{"compound": "Cu2V2O7", "space_group": "C2/c", "method": "r2SCAN+U", "shortest V–O bond length [angstrom]": 1.65, "shortest Cu–O bond length [angstrom]": 1.90}
{"compound": "La2Ir4InGa3", "space_group": "P-4m2", "system": "Ru substituting for Ir (site 1 of 3), 25% Ru", "method": "HSE", "electronic density of states near the Fermi level (within about 0.4 eV) [states/eV per atom]": 0.361}